Calculated properties

Compound  Space group  Case  Theory  Remark  Result
alpha-zirconium  P6$_3$/mmc  (0001) facet, Zr-terminated, with Zr beneath  DFT (r2SCAN)  -  isotropic part of the surface stress tensor (positive for tension) 1.1 N/m
Zn$_4$Ag  Immm  -  DFT (r2SCAN)  -  ħω_p (intraband, unscreened) 8.72 eV; lowest bare plasma energy over all polarisations 7.52 eV; energy of the lowest-lying plasmon 10.76 eV; Q$_{LSP}$ (−ε′/ε″) at 633 nm 1.7; solar absorptance of an opaque sample 16 %; T$_{lum}$ (film thickness 10 nm) 19 %
PtIr$_5$Ti$_2$  Pbam  -  DFT (r2SCAN)  -  DOS at the Fermi level 0.48 per eV per atom
Ag$_2$GeTeO$_6$  R3  -  DFT (r2SCAN)  -  electron effective mass m* 0.29 m₀
RbNiSe$_2$O$_8$  R$\bar{3}$  -  hybrid DFT (HSE06)  -  maximum magnitude of the atomic-sphere moment μ(Ni) 0.95 μB
yttrium monoaluminate  Pnma  temperature: 600  DFT (r2SCAN)  -  max. principal κ$_L$ (600 K, BTE, r2SCAN) 6.15 W/(m K); lattice contribution to the thermal conductivity at 600 K (directional average, single isotope per element, r2SCAN + BTE) 5.66 W/(m K); four-phonon scattering rate of heat-carrying phonons normalized to their total rate at 600 K (Boltzmann equation, r2SCAN functional) 7.0 %; Λ at κ$_{cum}$/κ$_L$ = 0.5 (r2SCAN phonon BTE, 600 K) 26.3 nm; phononic thermal conductivity κ$_{ph}$ parallel to the crystallographic a axis at 600 K from the BTE at the r2SCAN level 5.77 W/(m K); b-axis lattice thermal conductivity at 600 K from the Boltzmann transport equation with r2SCAN 5.02 W/(m K)
Al$_{10}$Os$_2$Ca  Cmcm  -  G0W0 from r2SCAN  -  G0W0 electron lifetime at 2 eV 12.5 fs; electron IMFP at 2 eV (G0W0) 4.2 nm; electron IMFP at 5 eV (G0W0) 1.0 nm; quasihole lifetime at 2 eV from one-shot GW 7.4 fs; inelastic scattering length of holes at 2 eV in the G0W0 approximation 2.02 nm
Ru$_2$LaSrGe$_2$  P4mm  -  MACE-MPA-0 (machine-learned potential)  -  arithmetic mean of the Voigt and Reuss shear moduli 36.05 GPa; Hill-averaged Young's modulus 88.21 GPa; stiffness matrix element C11 135.7 GPa; stiffness matrix element C12 53.25 GPa; stiffness matrix element C13 26.94 GPa; stiffness matrix element C33 54.10 GPa
ordered Ba$_{0.2}$Ca$_{0.8}$Te  C2/m  300 K  r2SCAN+rVV10  -  third-order force as a percentage of the second-order force for classical thermal displacements 19; percentage of the inverse lifetime of heat-carrying phonons due to four-phonon collisions 8; 100 × κ$_C$/(κ$_P$ + κ$_C$) 4
P-3m1 CaMg2Bi2(0001) on P63mc CdS(0001)A  -  -  r2SCAN+rVV10  -  ideal work of separation 0.86 J m⁻²; closest atomic contact across the interface 2.41 angstrom
Li$_3$ZnCO$_7$P  P2$_1$  -  a fit to the RPA's screening (on r2SCAN's bands)  -  screening wavenumber 1.42 Å⁻¹
Zn$_9$Ag$_2$Pd  P$\bar{1}$  -  DFT (r2SCAN)  -  (ρλ)_max (worst transport axis) 13.3 ×10⁻¹⁶ Ω m²
SrV3O7  Pmmn  -  r2SCAN+U  -  effective hole mass parallel to a 3.6 m₀; b-axis hole effective mass 34 m₀
AlNbAu$_2$  P4/mmm  -  DFT (r2SCAN)  -  heat of formation -0.26 eV/atom
largely disordered CaZr gate on a-HfO$_2$, with 2 O/nm² at the interface  -  -  DFT (r2SCAN)  a learned potential made the glass; this method failed its lab check  effective work function (EWF) 3.255 eV
Al$_4$AgCoSc$_2$  Amm2  -  DFT-PBEsol  -  volume per atom 16.7 Å³/atom